formula & space group & system & method & remark & defect formation enthalpy with the Fermi energy at midgap [eV] \\
\hline
monoclinic Cu2CdSiSeS3 & #8 & substitutional F on the Se site, at the chemical potential limit most favorable to the defect & r2SCAN with HSE06 band edges & - & 1.30 \\
orthorhombic GaAl3N4 & #31 & substitutional Si on the Ga site, at the chemical potential limit most favorable to the defect & r2SCAN with HSE06 band edges & - & -0.11 \\
orthorhombic SrHfO3 & #62 & H in an interstitial position, at the chemical potential limit most favorable to the defect & r2SCAN with HSE06 band edges & - & 1.23 \\
monoclinic AgBO2 & #9 & O self-interstitial, in equilibrium with the host's decomposition products & r2SCAN with HSE06 band edges & further charges may be stable & 0.09 \\
rhombohedral ZnInPS & #160 & substitutional C on the P site, at the chemical potential limit most favorable to the defect & r2SCAN with HSE06 band edges & - & 1.99 \\
CaB4S7 & Pmn21 & Er on Ca's site, in the growth that favours it most & r2SCAN with HSE06 band edges & - & 1.33 \\
orthorhombic Si2ON2 & #36 & substitutional Al on the Si site, at the chemical potential limit most favorable to the defect & r2SCAN with HSE06 band edges & further charges may be stable & 0.55 \\
triclinic Ba2P2TeO9 & #2 & O vacancy, Wyckoff position 2i (0.47, 0.7, 0.81), at the chemical potential limit that most favours the defect & r2SCAN with HSE06 band edges & further charges may be stable & 2.45 \\
orthorhombic Ga4SnO7 & #31 & substitutional F on the O site, Wyckoff site 4b, x = 0.14, y = 0.18, z = 0.65, growth conditions minimizing the defect formation energy & r2SCAN with HSE06 band edges & - & 0.16 \\
monoclinic Pr2(HPO3)3·H2O & #14 & H vacancy, Wyckoff 4e, x = 0.14, y = 0.75, z = 0.33, equilibrated with the competing phases the compound would decompose into & r2SCAN with HSE06 band edges & - & 1.75 \\
monoclinic Cu2InGaTe2Se2 & #5 & substitutional F on the Te site, at the chemical potential limit most favorable to the defect & r2SCAN+rVV10 with HSE06 band edges & - & 1.45 \\
ZnAlPSe & R3m & P on Se's site, in the growth that favours it most & r2SCAN with HSE06 band edges & - & 0.03 \\
monoclinic BeSiAsP & #9 & substitutional C on the As site, at the chemical potential limit most favorable to the defect & r2SCAN with HSE06 band edges & - & 1.71 \\
10H-SiC & #156 & substitutional B on the C site, Wyckoff site 1a, (x, y, z) = (0, 0, 0.48), atomic chemical potentials minimizing the defect formation energy & r2SCAN with HSE06 band edges & - & 1.57 \\
hexagonal La3CuSnSe7 & #173 & substitutional Mg on the La site, at the chemical potential limit most favorable to the defect & r2SCAN+rVV10 with HSE06 band edges & further charges may be stable & 0.89 \\
cubic Sr(NO3)2 & #205 & substitutional Er on the Sr site, in equilibrium with the host's decomposition products & r2SCAN with HSE06 band edges & further charges may be stable & 3.03 \\
cubic Rb2PtCl6 & #225 & Li in an interstitial position, at the chemical potential limit most favorable to the defect & r2SCAN+rVV10 with HSE06 band edges & further charges may be stable & 0.24 \\
orthorhombic GaAl4Sb5 & #44 & substitutional Si on the Ga site, at the chemical potential limit most favorable to the defect & r2SCAN+rVV10 with HSE06 band edges & - & 0.90 \\
monoclinic Ho2Si4CN6 & #14 & substitutional Mg on the Ho site, Wyckoff 4e, fractional coordinates (0.17, 0.07, 0.91), defect formation energy minimized over allowed chemical potentials & r2SCAN with HSE06 band edges & further charges may be stable & 1.12 \\
monoclinic Na3SiSe4 & #14 & Se vacancy, Wyckoff 4e, fractional coordinates (0.48, 0.15, 0.22), defect formation energy minimized over allowed chemical potentials & r2SCAN+rVV10 with HSE06 band edges & further charges may be stable; From another starting structure this defect rearranged the whole cell, so a lower form exists, its energies are upper limits, and its levels may be wrong & 0.99 \\
monoclinic In3AlN4 & #8 & substitutional Fe on the In site, Wyckoff position 2a at (0, 0, 0), chemical potentials set by the host's decomposition phases & r2SCAN with HSE06 band edges & - & 0.39 \\
orthorhombic CdZnO2 & #33 & substitutional Li on the Zn site, at the chemical potential limit most favorable to the defect & r2SCAN with HSE06 band edges & further charges may be stable & 1.33 \\
TlNdS2 & R-3m & interstitial Tl, in the growth that favours it most & r2SCAN+rVV10 with HSE06 band edges & further charges may be stable & 1.67 \\
orthorhombic SrIn2Se4 & #70 & substitutional N on the Se site, Wyckoff site 32h, x = 0.01, y = 0.0, z = 0.16, growth conditions giving the lowest defect formation energy & r2SCAN+rVV10 with HSE06 band edges & - & 2.85 \\
zinc-blende InAs & #216 & Ni in an interstitial position, at the chemical potential limit most favorable to the defect & r2SCAN+rVV10 with HSE06 band edges & further charges may be stable & 1.50 \\
Ag2CdSiSe2S2 & C2 & Ag vacancy, in the growth that favours it most & r2SCAN with HSE06 band edges & - & 0.07 \\
tetragonal Ta2FePtSn2 & #122 & substitutional N on the Sn site, at the chemical potential limit most favorable to the defect & r2SCAN with HSE06 band edges & further charges may be stable & 6.07 \\
monoclinic Sr2Zr3O8 & #12 & antisite Sr on the Zr sublattice, Wyckoff site 4h, x = 0, y = 0.26, z = 0.5, growth conditions giving the lowest defect formation energy & r2SCAN with HSE06 band edges & - & 1.55 \\
stibnite Sb2S3 & #62 & substitutional O on the S site, Wyckoff position 4c at (0.2, 0.25, 0.31), growth conditions giving the defect its lowest formation energy & r2SCAN+rVV10 with HSE06 band edges & further charges may be stable & 0.54 \\
monoclinic Zn2GeSiN4 & #4 & Zn vacancy, Wyckoff position 2a at (0.08, 0, 0.37), chemical potentials set by the host's decomposition phases & r2SCAN with HSE06 band edges & further charges may be stable & 4.13 \\
quartz (SiO2) & #154 & Au in an interstitial position, at the chemical potential limit most favorable to the defect & r2SCAN with HSE06 band edges & further charges may be stable & 4.20 \\
tetragonal BeCdGe2P4 & #82 & H in an interstitial position, at the chemical potential limit most favorable to the defect & r2SCAN with HSE06 band edges & - & 1.67 \\